Compound & Space group & System & Theory & Remark & Result \\
\hline
Sr3BiO6 & R-3 & - & r2SCAN & - & heat capacity C$_v$ at 50 K 50 J/(mol K); heat capacity C$_v$ at 100 K 115 J/(mol K); heat capacity C$_v$ at 200 K 187 J/(mol K); heat capacity C$_v$ at 298 K 216 J/(mol K); heat capacity C$_v$ at 600 K 240 J/(mol K); heat capacity C$_v$ at 1000 K 246 J/(mol K) \\
Sn6Te3Se2S & C2/m & - & r2SCAN+rVV10 & - & distance to the convex hull 42 meV per atom; energy of cohesion 3.41 eV/atom; electronic density of states at the Fermi level N(E$_F$) 0.004 per eV per atom; γ$_{bare}$ 0.1 mJ/(mol K²); crystal density 6.20 g/cm^3; formation energy with SOC -0.334 eV/atom \\
amorphous Fe$_{0.39}$Co$_{0.31}$Ta$_{0.1}$B$_{0.2}$ & - & - & r2SCAN & a learned potential made the glass & phonon entropy at room temperature 3.13 k_B per atom; zero-point energy 47.8 meV per atom \\
La$_3$Zn$_2$Al$_4$ & C2/m, #12 & - & r2SCAN & - & distance to the convex hull 38 meV per atom; energy of cohesion 3.70 eV/atom; electronic density of states at the Fermi level N(E$_F$) 0.58 per eV per atom; γ$_{bare}$ 12.33 mJ/(mol K²); crystal density 4.97 g/cm^3 \\
NbCo$_3$NiAg & R3m, #160 & under 6 GPa & PBEsol+DMFT & - & Sommerfeld coefficient 41.814 mJ/(mol K²) \\
V$_6$CoAu & Pm-3, #200 & - & r2SCAN & - & distance to the convex hull 50 meV per atom; energy of cohesion 4.61 eV/atom; electronic density of states at the Fermi level N(E$_F$) 1.12 per eV per atom; γ$_{bare}$ 21.20 mJ/(mol K²); crystal density 8.71 g/cm^3; formation energy with SOC -0.112 eV/atom \\
La2CuNiSb2 & P-6m2 & - & PBEsol+DMFT & - & Sommerfeld coefficient 14.292 mJ/(mol K²) \\
inverse perovskite Yb$_3$SnO & - & - & r2SCAN & - & distance to the convex hull 0.0 meV per atom; energy of cohesion 4.21 eV/atom; electronic density of states at the Fermi level N(E$_F$) 0.39 per eV per atom; γ$_{bare}$ 4.60 mJ/(mol K²); crystal density 10.08 g/cm^3; formation energy with SOC -1.761 eV/atom \\
Y2ScPt3Si4 & P-4m2 & - & r2SCAN & - & distance to the convex hull 89 meV per atom; energy of cohesion 5.90 eV/atom; electronic density of states at the Fermi level N(E$_F$) 0.33 per eV per atom; γ$_{bare}$ 7.8 mJ/(mol K²); crystal density 8.48 g/cm^3; formation energy with SOC -1.100 eV/atom \\
Lu2SiI2 & R-3m & - & a learned potential, harmonic, at constant volume, on a structure that the potential relaxed and DFT didn't & - & constant-volume heat capacity C$_V$ at 298 K (MLIP, harmonic approximation) 119.0 J/(mol K) \\
WCo$_5$ & P-62m, #189 & (10-10) facet, d$_{slab}$ = 11.3 Å & PBEsol+DMFT & - & Sommerfeld coefficient 70.14 mJ/(mol K²) \\
Ca3Au & Cmcm & - & r2SCAN & - & distance to the convex hull 10 meV per atom; energy of cohesion 2.91 eV/atom; electronic density of states at the Fermi level N(E$_F$) 0.85 per eV per atom; γ$_{bare}$ 8.04 mJ/(mol K²); crystal density 3.99 g/cm^3; formation energy with SOC -0.504 eV/atom \\
KGa2Mo6N9 & P-6 & - & r2SCAN, harmonic & - & band-edge frequency ratio f$_{upper}$/f$_{lower}$ of the first phononic bandgap calculated with r2SCAN (1 if no gap exists) 1.38; phonon zero-point energy computed with the r2SCAN functional 73.9 meV per atom; r²SCAN-calculated S$_{vib}$ at 298 K 292 J/(mol K) \\
ScTeS & Cmcm & - & r2SCAN+rVV10 & - & distance to the convex hull 92 meV per atom; energy of cohesion 4.80 eV/atom; electronic density of states at the Fermi level N(E$_F$) 0.26 per eV per atom; γ$_{bare}$ 1.83 mJ/(mol K²); crystal density 4.54 g/cm^3; formation energy with SOC -1.536 eV/atom \\
RhAl & P4/mmm & - & PBEsol+DMFT & - & Sommerfeld coefficient 1.182 mJ/(mol K²) \\
SrCaMg & P4/nmm, #129 & - & r2SCAN & - & distance to the convex hull 82 meV per atom; energy of cohesion 1.85 eV/atom; electronic density of states at the Fermi level N(E$_F$) 1.02 per eV per atom; γ$_{bare}$ 7.20 mJ/(mol K²); crystal density 2.03 g/cm^3 \\
As$_2$Te & P-3m1, #164 & - & r2SCAN+rVV10 & - & distance to the convex hull 51 meV per atom; energy of cohesion 2.83 eV/atom; electronic density of states at the Fermi level N(E$_F$) 0.05 per eV per atom; γ$_{bare}$ 0.39 mJ/(mol K²); crystal density 6.16 g/cm^3; formation energy with SOC 0.048 eV/atom \\
Sr$_3$Mg$_2$Ag$_4$ & C2/m, #12 & - & r2SCAN & - & distance to the convex hull 14 meV per atom; energy of cohesion 2.49 eV/atom; electronic density of states at the Fermi level N(E$_F$) 0.54 per eV per atom; γ$_{bare}$ 11.34 mJ/(mol K²); crystal density 4.89 g/cm^3 \\
Pt$_3$Cu$_2$ & R-3m, #166 & - & r2SCAN & - & distance to the convex hull 19 meV per atom; energy of cohesion 5.11 eV/atom; electronic density of states at the Fermi level N(E$_F$) 0.79 per eV per atom; γ$_{bare}$ 9.30 mJ/(mol K²); crystal density 16.94 g/cm^3; formation energy with SOC -0.142 eV/atom \\
Ca$_8$RhPd$_2$ & Cm, #8 & - & r2SCAN & - & distance to the convex hull 78 meV per atom; energy of cohesion 3.10 eV/atom; electronic density of states at the Fermi level N(E$_F$) 0.54 per eV per atom; γ$_{bare}$ 14.0 mJ/(mol K²); crystal density 3.14 g/cm^3 \\
YNiZn$_3$ & P2$_1$/m, #11 & (010) facet, d$_{slab}$ = 6.0 Å & PBEsol+DMFT & - & Sommerfeld coefficient 5.870 mJ/(mol K²) \\
Sc2Zr3Ge4 & P21/c & - & r2SCAN & - & distance to the convex hull 24 meV per atom; energy of cohesion 5.42 eV/atom; electronic density of states at the Fermi level N(E$_F$) 0.59 per eV per atom; γ$_{bare}$ 12.51 mJ/(mol K²); crystal density 6.13 g/cm^3 \\
LuTe3 & Cmcm & - & r2SCAN+rVV10 & - & distance to the convex hull 30 meV per atom; energy of cohesion 3.96 eV/atom; electronic density of states at the Fermi level N(E$_F$) 0.20 per eV per atom; γ$_{bare}$ 1.88 mJ/(mol K²); crystal density 7.96 g/cm^3; formation energy with SOC -0.928 eV/atom \\
Ag4MnSe4 & I-42m & - & r2SCAN & - & distance to the convex hull 82 meV per atom; energy of cohesion 2.99 eV/atom; electronic density of states at the Fermi level N(E$_F$) 0.21 per eV per atom; γ$_{bare}$ 4.50 mJ/(mol K²); crystal density 6.58 g/cm^3 \\